DFT results

* rhombohedral tungsten disulfide, 2D form, 1L: PBE+D3(BJ) energy of cleavage 0.6 J m⁻²
* 1T-titanium diselenide, 2D form, 5-layer: PBE+D3(BJ) energy of cleavage 0.6 J m⁻²
* carbon (C) (R-3m), 2D form, 2-layer: vdW-DF-C09 energy of cleavage 0.6 J m⁻²
* Bi2S3 (R-3m), sheet, 2 layers: PBE+D3(BJ) energy of cleavage 0.4 J m⁻²
* MoSeTe (P63mc), sheet, 4 layers: PET-OMAD-S+D3(BJ) (machine-learned potential) energy of cleavage 1.1 J m⁻²
* MoSSe (P63mc), sheet, 2 layers: DFT (LDA) energy of cleavage 0.4 J m⁻²
* ZrSnS4 (P2/m), sheet, 3 layers: PBE+D3(BJ) energy of cleavage 0.4 J m⁻²
* PtS2 (P-3m1), sheet, 1 layer: PBE+D3(BJ) energy of cleavage 0.6 J m⁻²